Task: estimate the r2SCAN result for LiGaGe [P63mc].
Answer: magnetic moment 0.00 μB per formula unit

Task: estimate the HSE06 result for Li12Nb4O15(O2) [Cm].
Answer: net moment per formula unit 0.00 μB

Task: estimate the r2SCAN result for Ca5Ac2 [I4/mmm].
Answer: total magnetization per formula unit 0.00 μ_B

Task: estimate the r²SCAN+rVV10 result for BiSc3O6 [Pc].
Answer: magnetic moment 0.00 μB/formula unit

Task: estimate the r2SCAN result for HfMnB4 [Cmmm].
Answer: net moment per formula unit 0.00 μB

Q: What does r²SCAN+rVV10 give for Tl9AmSe6 [I4/m]?
A: The net moment is 0.00 μB/formula unit.

Task: estimate the r2SCAN result for NdThB2CN3 [R32] (remark: 4f moments left out).
Answer: net moment per formula unit 0.00 μB

Task: estimate the rev-vdW-DF2 result for Sr4Te3 [Pm-3m].
Answer: total magnetic moment 0.00 μB/formula unit

Task: estimate the r²SCAN+rVV10 result for C6H16Cu2N2O12 [P-1].
Answer: total magnetization per formula unit 0.00 μ_B

Task: estimate the PBEsol result for EuIn2Ir4Ge4 [I-42m] (remark: other calculations of this phase find no net moment).
Answer: total spin moment 6.92 μB/formula unit

Task: estimate the r²SCAN+rVV10 result for Ba2SnTe4 [Pbam].
Answer: magnetic moment 0.00 μB per formula unit

Q: What does r²SCAN+rVV10 give for NaHfS2 [R-3m]?
A: The total spin moment is 0.00 μB/formula unit.

Task: estimate the r²SCAN+rVV10 result for Rb2SiAs2 [Ibam].
Answer: magnetic moment 0.00 μB per formula unit

Q: What does r2SCAN give for Ba2RuFeO6 [Fm-3m] (remark: other calculations of this phase find no net moment)?
A: The net moment per formula unit is 7.99 μB.

Q: What does r²SCAN+rVV10 give for LuAuSe2 [R-3m]?
A: The total magnetization is 0.00 μB per formula unit.

Q: What does LDA give for MnN [I4/mmm]?
A: The total magnetic moment is 0.00 μB per formula unit.

Q: What does r2SCAN give for Ti4N3 [Pm-3m]?
A: The net magnetic moment is 1.22 μB per formula unit.

Task: estimate the HSE06 result for La2MnZnAs2S2 [P-4m2].
Answer: net moment per formula unit 0.00 μB

Task: estimate the r²SCAN+rVV10 result for LaBr [R-3m].
Answer: total magnetization per formula unit 0.00 μ_B

Q: What does r2SCAN give for Ca3RuO6 [R-3]?
A: The total magnetic moment is 2.0 μB/formula unit.

Q: What does PBE0 give for CaBeH4 [I41/a]?
A: The net moment is 0.00 μB/formula unit.

Task: estimate the r²SCAN+U result for LiNiMnO4 [Imma].
Answer: total spin moment 0.00 μB/formula unit

Task: estimate the r2SCAN result for TiMnCo [Imma].
Answer: magnetic moment 3.04 μB/formula unit

Q: What does r2SCAN give for LiTa3O3 [Pm-3m]?
A: The magnetic moment per formula unit is 0.00 μB.